Crystal & Symmetry & Theory & Result \\
\hline
IrRhMg$_2$O$_8$ & Cmmm & HSE06 & sizes of the largest moments within atomic spheres (Rh) 0.83 μB; sizes of the largest moments within atomic spheres (O) 0.40 μB \\
Li$_2$Ti$_2$P$_3$O$_{12}$ & Pbcn & HSE06 & sizes of the largest moments within atomic spheres (Ti) 0.37 μB \\
AgCs$_2$Br$_2$F$_2$ & Cmce & HSE06 & sizes of the largest moments within atomic spheres (Ag) 0.46 μB; sizes of the largest moments within atomic spheres (Br) 0.12 μB; sizes of the largest moments within atomic spheres (F) 0.11 μB \\
NaAg2RhCl8 & P-1 & HSE06 & sizes of the largest moments within atomic spheres (Ag) 0.40 μB; sizes of the largest moments within atomic spheres (Cl) 0.15 μB \\
FeMnLiF$_6$ & P321 & HSE06 & sizes of the largest moments within atomic spheres (Mn) 4.23 μB; sizes of the largest moments within atomic spheres (Fe) 4.12 μB \\
FeN$_2$H$_6$PO$_4$ & Pnma & HSE06 & sizes of the largest moments within atomic spheres (Fe) 4.06 μB \\
VNpNaCl$_6$ & P$\bar{3}$1c & HSE06 & sizes of the largest moments within atomic spheres (Np) 3.69 μB; sizes of the largest moments within atomic spheres (V) 2.49 μB \\
CrMn$_3$O$_8$ & P6$_3$mc & HSE06 & sizes of the largest moments within atomic spheres (Mn) 2.67 μB; sizes of the largest moments within atomic spheres (Cr) 1.76 μB \\